Task: estimate the r2SCAN result for YAu4Sn2 (R-3m).
Answer: density of electronic states at ε_F 0.43 per eV per atom

Q: What does r2SCAN give for SrAu2In2 (P4/nmm)?
A: The minimum gold–indium bond distance d_min is 2.70 angstrom and the minimum strontium–indium bond distance d_min is 3.59 angstrom.